{"compound": "monoclinic CuBSeS", "space_group": "Cc", "system": "electrons as charge carriers", "method": "HSE06+SOC", "max. power factor/τ (T = 300 K) [×10¹⁰ W/(m K² s)]": 7.9, "max. power factor/τ (T = 600 K) [×10¹⁰ W/(m K² s)]": 25, "max. power factor/τ (T = 900 K) [×10¹⁰ W/(m K² s)]": 45}
{"compound": "CdO", "space_group": "P3m1", "system": "electrons", "method": "r2SCAN+SOC", "remark": "The undoped crystal's own electrons and holes change the coefficient by 10 μV/K or more up to 10¹⁸ per cm³ at 300 K, up to 10¹⁸ at 600 K and up to 10¹⁹ at 900 K, and the second set's often at heavier doping and lower temperature too. Those values hang on the gap, and on giving electrons and holes the same relaxation time. r2SCAN usually makes a gap too narrow", "largest ratio of power factor to scattering time at 300 K with a thermopower of at least 100 μV/K in magnitude [×10¹⁰ W/(m K² s)]": 0.75, "largest ratio of power factor to scattering time at 600 K with a thermopower of at least 100 μV/K in magnitude [×10¹⁰ W/(m K² s)]": 2.4}
{"compound": "monoclinic Cd₃Te₂Se", "space_group": "Cc", "system": "electrons as charge carriers", "method": "r2SCAN+SOC", "max. power factor/τ (T = 300 K) [×10¹⁰ W/(m K² s)]": 1.2, "max. power factor/τ (T = 600 K) [×10¹⁰ W/(m K² s)]": 3.2, "max. power factor/τ (T = 900 K) [×10¹⁰ W/(m K² s)]": 5.7}
{"compound": "monoclinic gallium(III) telluride", "space_group": "Cc", "system": "holes", "method": "r2SCAN+SOC", "remark": "The undoped crystal's own electrons and holes change the coefficient by 10 μV/K or more up to 10¹⁸ per cm³ at 900 K, and the second set's often at heavier doping and lower temperature too. Those values hang on the gap, and on giving electrons and holes the same relaxation time. r2SCAN usually makes a gap too narrow. HSE06 gives these bands a gap of 1.15 eV", "largest ratio of power factor to scattering time at 300 K with a thermopower of at least 100 μV/K in magnitude [×10¹⁰ W/(m K² s)]": 3.7, "largest ratio of power factor to scattering time at 600 K with a thermopower of at least 100 μV/K in magnitude [×10¹⁰ W/(m K² s)]": 14}
{"compound": "Cu2HgSnSe2S2", "space_group": "Fmm2", "system": "electrons", "method": "HSE06+SOC", "max. power factor/τ (T = 300 K) [×10¹⁰ W/(m K² s)]": 1.1, "max. power factor/τ (T = 600 K) [×10¹⁰ W/(m K² s)]": 3.7, "max. power factor/τ (T = 900 K) [×10¹⁰ W/(m K² s)]": 9.2}
{"compound": "tetragonal AuInSe₂ (gold indium selenide)", "space_group": "I-42m", "system": "electrons as charge carriers", "method": "HSE06+SOC", "largest ratio of power factor to scattering time at 300 K with a thermopower of at least 100 μV/K in magnitude [×10¹⁰ W/(m K² s)]": 2.4, "largest ratio of power factor to scattering time at 600 K with a thermopower of at least 100 μV/K in magnitude [×10¹⁰ W/(m K² s)]": 18}
{"compound": "rhombohedral Rb₆OBr₄", "space_group": "R-3c", "system": "holes", "method": "HSE06+SOC", "remark": "The holes are so heavy that they may hop rather than move in bands, which the calculation assumes", "max. power factor/τ (T = 300 K) [×10¹⁰ W/(m K² s)]": 1.1, "max. power factor/τ (T = 600 K) [×10¹⁰ W/(m K² s)]": 0.68, "max. power factor/τ (T = 900 K) [×10¹⁰ W/(m K² s)]": 0.47}
{"compound": "C2H3KS3", "space_group": "P21/c", "system": "holes", "method": "r2SCAN+SOC", "remark": "The holes are so heavy that they may hop rather than move in bands, which the calculation assumes", "max. power factor/τ (T = 300 K) [×10¹⁰ W/(m K² s)]": 4.6, "max. power factor/τ (T = 600 K) [×10¹⁰ W/(m K² s)]": 3.8, "max. power factor/τ (T = 900 K) [×10¹⁰ W/(m K² s)]": 3.7}